{"formula": "Y3Ru3InGa8", "sg": "Pm-3m", "xc": "r²SCAN", "bulk modulus [GPa]": 121}